DFT results

MgZrFe4 (F-43m) by EAM (force field) -> volume 14.0 Å3/atom
NiTaSbO6 (P42/mnm), random alloy by r2SCAN+U -> volume 11.3 Å3/atom
Pd0.5Ni0.5Te2 (P-3m1, #164), random substitutional alloy by r2SCAN+rVV10 -> volume 23.6 Å3/atom
rhombohedral CdZn4SeTe4 (R3m, #160), -1.2% (10-10) biaxial strain by HISS -> volume 28.1 Å3/atom